PET-OMat-S (machine-learned potential) predicts that AgInSe2 (silver indium selenide) (P3m1) has a unit-cell volume (4 atoms) of 117.2 Å³.

DFT-PBEsol gives Sn5Se4Te (Immm) a unit-cell volume of 546.0 Å³, a number of formula units Z of 2 and a volume per atom of 27.30 Å³.

DFT-HSE06 predicts that CuAgB2Se4 (P-1) has a unit-cell volume of 165.0 Å³ and a number of formula units Z of 1.

DFT-r2SCAN gives SbFeO3 (Pnma) (remark: not the ground state) a unit-cell volume (Z = 4) of 235.3 Å³.

HSE06+D3(BJ) predicts that LuHI (R-3m) has a unit-cell volume (hexagonal axes, 18 atoms) of 370.7 Å³.

DFT-PBEsol gives Ag2ZnSiSSe3 (Cm) a unit-cell volume of 362.2 Å³ and a number of atoms in the cell of 16.

SevenNet-l3i5 (machine-learned potential) gives ScMnSi (P4/nmm) a unit-cell volume of 97.67 Å³, a number of atoms in the cell of 6 and a volume per atom of 16.28 Å³.

DFT (LDA) gives ScTiCu4Ga2 (P4/mmm) a unit-cell volume of 109.9 Å³ and a number of formula units Z of 1.

DFT-PBEsol predicts that Li2ZnSnSTe3 (Cm) has a unit-cell volume (16 atoms) of 440.2 Å³.

PET-OMAD-S (machine-learned potential) gives IrGe (P63mc) a unit-cell volume (Z = 2) of 81.79 Å³.

r2SCAN+rVV10 predicts that NdGaTe2 (Cmcm) has a unit-cell volume of 505.6 Å³ and a number of atoms in the cell of 16.

DFT-PBE predicts that Pb2BiPS6 (C2/m) has a unit-cell volume (20 atoms) of 473.9 Å³ and a volume per atom of 23.70 Å³.

DFT-PBEsol predicts that BaRh2O6 (P-31m) has a unit-cell volume of 129.8 Å³ and a number of formula units Z of 1.

r2SCAN+rVV10 gives RbBS2 (R-3c) a unit-cell volume (hexagonal axes, 72 atoms) of 1910 Å³.

rVV10 gives C5H6N4S (P2_1) a unit-cell volume of 669.0 Å³ and a number of atoms in the cell of 64.

DFT-r2SCAN gives ScAl2N3 (Amm2) a unit-cell volume (Z = 26) of 1686 Å³ and a volume per atom of 10.81 Å³.

r2SCAN+rVV10 predicts that Pb13Bi10Te15 (C2/m) has a unit-cell volume (Z = 2) of 2603 Å³.

r2SCAN+rVV10 predicts that Li2AgPuBr8 (P-1) has a unit-cell volume of 343.0 Å³ and a number of formula units Z of 1.

EAM (force field) predicts that Fe7Co2 (P-3m1) has a unit-cell volume of 104.1 Å³ and a number of atoms in the cell of 9.

DFT-PBEsol predicts that Ti6CN5 (P-31m) has a unit-cell volume (Z = 1) of 112.8 Å³ and a volume per atom of 9.402 Å³.

PET-MAD-S 1.6 (machine-learned potential) predicts that La4CSeS (Imma) has a unit-cell volume (Z = 4) of 809.5 Å³.

DFT-r2SCAN gives Th2Rh6Be (Fm-3m) a unit-cell volume of 588.6 Å³ and a number of formula units Z of 4.

DFT-PBEsol gives V3MoO6 (R3) a unit-cell volume (hexagonal axes, 30 atoms) of 290.2 Å³ and a volume per atom of 9.675 Å³.

MACE-MPA-0 (machine-learned potential) gives TlSe-type InGaTe2 a unit-cell volume of 502.6 Å³ and a number of formula units Z of 4.

PET-OMat-S (machine-learned potential) gives Zr2Ti2CuAg (P4mm) a unit-cell volume of 110.6 Å³, a number of formula units Z of 1 and a volume per atom of 18.43 Å³.

DFT-PBEsol predicts that Si2GeO6 (C2) has a unit-cell volume (18 atoms) of 234.5 Å³ and a volume per atom of 13.03 Å³.

TM gives NiCuSn4 (P4/mmm) a unit-cell volume of 123.2 Å³ and a number of atoms in the cell of 6.

DFT (LDA) predicts that Al2Ga2P2BiSb (Pmm2) has a unit-cell volume (Z = 1) of 193.8 Å³.

DFT-r2SCAN predicts that YbMnSiO5 (P-1) has a unit-cell volume of 175.7 Å³ and a number of formula units Z of 2.

DFT-r2SCAN gives Fe5GaGe2 (I4/mmm) a unit-cell volume of 205.8 Å³, a number of formula units Z of 2 and a volume per atom of 12.86 Å³.

DFT-r2SCAN predicts that BaTi4O9 (barium tetratitanate) (Pmmn) has a unit-cell volume of 348.9 Å³, a number of atoms in the cell of 28 and a volume per atom of 12.46 Å³.

DFT-PBEsol gives TiZrCN (P4/mmm) a unit-cell volume of 44.04 Å³ and a number of atoms in the cell of 4.